LiVO(PO4) [Pnma], (001) surface, ending in half a plane of O over V, O, P, Li2O4, P, O, V and 4 O, from the bulk band edges | r2SCAN+U | surface ionization potential: 5.75 eV
BaZn2Sb2 [P-3m1], (10-11) surface, 10.5 Å film | MGGAC | surface ionization potential: 4.01 eV
Fe2GeO5 [P-1], (001) surface, ending in 2 O over Fe and O, from the bulk band edges | r2SCAN+U | surface ionization potential: 7.15 eV
tetragonal RuGa3 [#136], (100)-oriented surface, outermost layer 2 Ga, subsurface RuGa2, from the bulk band edges | HSE06 | surface ionization potential: 4.50 eV
monoclinic (N3S4)(NO3) [#14], (10-2)-oriented surface | r2SCAN+rVV10 | surface ionization potential: 5.90 eV
monoclinic K2TlIn9Ga6O24 [#12], (001)-oriented surface | r2SCAN | surface ionization potential: 3.21 eV
tetragonal Zr3SiO8 [#121], (101)-oriented surface, outermost layer O, subsurface Zr and O, from the bulk band edges | HSE06 | surface ionization potential: 7.17 eV
triclinic AgOF [#2], (001)-oriented surface | r2SCAN | surface ionization potential: 5.44 eV
LaNiSb [F-43m], (111) surface, ending in half a plane of La over Sb, from the bulk band edges | r2SCAN | surface ionization potential: 2.12 eV
orthorhombic Sr3Pd2As3 [#63], (110)-oriented surface, film thickness 8.1 Å | HSE06 | surface ionization potential: 3.27 eV
KV3O7 [C2/m], (001) surface | r2SCAN | surface ionization potential: 4.07 eV
rhombohedral MgZrO3 [#161], (11-20)-oriented surface, outermost layer O, subsurface 2 O, from the bulk band edges | HSE06 | surface ionization potential: 8.34 eV